Crystal & Space group & Functional & Result \\
\hline
NbRhIn & Immm & r²SCAN & ε1 at 633 nm -1.8; imaginary part of the dielectric constant at a wavelength of 633 nm 26 \\
ScRuSi2 & Pnma & r²SCAN & ε1 at 633 nm 13; imaginary part of the dielectric constant at a wavelength of 633 nm 20 \\
Y2SnBi & Cmcm & r2SCAN+rVV10 & ε1 at 633 nm 9.4; imaginary part of the dielectric constant at a wavelength of 633 nm 15 \\
Co5Ga4Ge & P4/mmm & r²SCAN & imaginary part of the dielectric constant at a wavelength of 633 nm 16 \\
NdCuGe2 & Cmcm & r²SCAN & ε1 at 633 nm -3.8; imaginary part of the dielectric constant at a wavelength of 633 nm 23 \\
La2NiAg & P21/m & r²SCAN & ε1 at 633 nm -5.0; imaginary part of the dielectric constant at a wavelength of 633 nm 18 \\
Sr2NiAuN & P4/mmm & r²SCAN & ε1 at 633 nm 0.03; imaginary part of the dielectric constant at a wavelength of 633 nm 8.9 \\
TbCd & Pm-3m & r²SCAN & ε1 at 633 nm 0.33; imaginary part of the dielectric constant at a wavelength of 633 nm 17 \\